Calculated properties

AlSiO3 (space group P-31m) by PBEsol → electron band mass 1.06 m_e
InPbKBr6 (space group P-31c) by r2SCAN+rVV10 → electron band mass 2.80 m_e
Mo2Sn2S5Se3 (space group Cm) by r2SCAN+D3(BJ) → electron band mass 1.45 m_e
CoMnCsCl6 (space group P312) by HSE06 (remark: doubtful) → electron band mass 5.04 m_e
ScAg2YO4 (space group P-3m1) by r²SCAN → electron band mass 0.63 m_e
AlInTe3 (space group P2_1/c) by r2SCAN+rVV10 → electron band mass 0.53 m_e
Zn4RhY (space group F-43m) by r²SCAN → electron band mass 0.75 m_e
alpha-boron (space group R-3m), (11-20) biaxial strain, ε = +0.8% by LMBJ (remark: doubtful) → electron band mass 0.68 m_e [experiment: unstrained B (β-rhombohedral, R-3m): electron mass 4.5 m_e]
PdO2Cl2 (space group P-1) by r2SCAN+rVV10 → electron band mass 1.90 m_e
ZnSrNBr (space group R-3m) by r²SCAN → electron band mass 0.20 m_e
LaBi2O4Br (space group P4/mmm) by r²SCAN → electron band mass 0.29 m_e
Mg5S4Se (space group R3m) by r²SCAN → electron band mass 0.26 m_e
V4CaO8 (space group C2/m) by r2SCAN+U → electron band mass 3.50 m_e
SrPuB2O6 (space group R-3) by r²SCAN → electron band mass 45.00 m_e
Al2Ga2As3Sb (space group Amm2) by r²SCAN → electron band mass 0.15 m_e
AuSr2As (space group Fm-3m) by r2SCAN+rVV10 → electron band mass 0.16 m_e
ZnSrB2O5 (space group C2) by r²SCAN → electron band mass 0.52 m_e
Rb3CsSe12 (space group P1) by r²SCAN → electron band mass 1.08 m_e
PbCa4O5 (space group I4/m) by PBEsol → electron band mass 0.88 m_e
Ti3N4 (titanium(IV) nitride) (space group R-3m) by mTASK (remark: doubtful: the gap is so narrow that the bands may be inverted) → electron band mass 0.29 m_e
Tl2RbCsTe2 (space group P-3m1) by r2SCAN+rVV10 → electron band mass 0.41 m_e
Au2Na4AsP (space group Amm2) by r²SCAN → electron band mass 0.19 m_e
SnCa6O8 (space group Fm-3m) by r2SCAN+D3(BJ) → electron band mass 0.41 m_e
VP2O7 (space group P2_1) by r2SCAN+U → electron band mass 4.60 m_e